Crystal & Symmetry & Functional & Result \\
\hline
GaCrS₃ & C2/c, no. 15 & r²SCAN & mean energy of the filled sulfur 3p states measured from the valence band edge -3.05 eV \\
KLiPu₂Te₄ & Cmcm, no. 63 & r2SCAN+rVV10 & mean energy of the filled tellurium 5s states measured from the valence band edge -10.40 eV; number of 5p electrons per tellurium atom in filled states 4.6; mean energy of the filled tellurium 5p states measured from the valence band edge -1.98 eV \\
CdGa₂I₂Br₂ & C2/m, no. 12 & r2SCAN+rVV10 & mean energy of the filled iodine 5p states measured from the valence band edge -1.81 eV; number of 4p electrons per bromine atom in filled states 5.4; mean energy of the filled bromine 4p states measured from the valence band edge -2.60 eV \\
Na₂Sc₂ThTe₆ & C2/m, no. 12 & r2SCAN+rVV10 & mean energy of the filled tellurium 5s states measured from the valence band edge -10.30 eV; number of 5p electrons per tellurium atom in filled states 4.7; mean energy of the filled tellurium 5p states measured from the valence band edge -1.88 eV \\
Rb₃MgGe₂Br₉ & P3̄m1, no. 164 & r2SCAN+rVV10 & mean energy of the filled bromine 4p states measured from the valence band edge -2.27 eV \\
NaCd₂GaTe₄ & I4̄2m, no. 121 & r2SCAN+rVV10 & mean energy of the filled tellurium 5s states measured from the valence band edge -10.60 eV; number of 5p electrons per tellurium atom in filled states 4.8; mean energy of the filled tellurium 5p states measured from the valence band edge -1.80 eV \\
InCrS₃ & Cmc2₁, no. 36 & r2SCAN+rVV10 & mean energy of the filled sulfur 3p states measured from the valence band edge -2.72 eV \\
K₄PbCl₆ & R3̄c, no. 167 & r2SCAN+rVV10 & mean energy of the filled chlorine 3p states measured from the valence band edge -1.77 eV \\